First-principles data

| Compound | Symmetry | Functional | Remark | Total magnetic moment per formula unit [μB] |
|---|---|---|---|---|
| alpha-quartz GeO2 | - | HSE06 | - | 0.00 |
| rhombohedral Mn2Hg2STe3 | R3m | r2SCAN | not the ground state | 9.96 |
| Sc2ZrCo3 | P4/mmm | r2SCAN | another spin order may be lower | 1.45 |
| orthorhombic KSr5TaO8 | Immm | r2SCAN | - | 0.00 |
| Mn2PtPdNi4 | Pmmm | r2SCAN | another spin order may be lower | 10.81 |
| orthorhombic Sr2Cu3O5 | Cmmm | r²SCAN+U | - | 0.00 |
| tetragonal Cs2MnH5F | I4mm | PBEsol | another spin order may be lower | 3.00 |
| monoclinic SnCl2 | Pm | r²SCAN+rVV10 | - | 0.00 |
| rhombohedral NaSb7Te2 | R-3m | r²SCAN+rVV10 | - | 0.00 |
| tetragonal ZnSiP2 | P-4m2 | r2SCAN | - | 0.00 |
| orthorhombic SmNi4Ge | Cmmm | r2SCAN | 4f moments left out | 0.00 |
| monoclinic Al2SiO5 | C2/c | r2SCAN | - | 0.00 |
| orthorhombic ScNiAs | Pnma | r2SCAN | - | 0.00 |
| trigonal W2V2SSe7 | P3m1 | LAK | another spin order may be lower | 1.99 |
| Ti2VCN2 | Immm | PBEsol | - | 0.00 |
| Cs2InTiH6 | Fm-3m | LDA (VWN) | another spin order may be lower | 1.00 |
| monoclinic YFeGa | C2/m | r2SCAN | - | 1.8 |
| cubic CuZr | Pm-3m | PBEsol | - | 0.00 |
| orthorhombic Sc3Te | Cmcm | r2SCAN | the magnetic order is undecided | 0.98 |
| SmPaC2 | R-3m | r2SCAN | 4f moments left out | 0.00 |
| orthorhombic Ca4CuGa3 | Pmm2 | r²SCANh | - | 0.00 |
| icosahedral boron arsenide (B6As) | - | r²SCAN+rVV10 | - | 0.00 |
| monoclinic Sr2IrNbO6 | P21/c | r2SCAN | - | 0.00 |
| rhombohedral CsPt2Sn | R-3m | PBE | - | 0.00 |
| tetragonal La3Th | I4/mmm | PBEsol | - | 0.00 |
| Fe3PdN | Pm-3m | PBEsol | - | 7.94 |
| cubic TmH2 | Fm-3m | r2SCAN | 4f moments left out | 0.00 |
| hexagonal Mn3Fe3Ge2 | P-6m2 | r2SCAN | - | 10.70 |
| tetragonal CuBe3S4 | P-4m2 | r²SCAN+rVV10 | - | 0.00 |
| triclinic Cu3Ta7O19 | P-1 | r²SCAN+U | - | 0.00 |
| hexagonal LuOs3B2 | P6/mmm | PBE | - | 0.00 |
| orthorhombic Li2Fe2SiO6 | C222 | r²SCAN+U | - | 0.00 |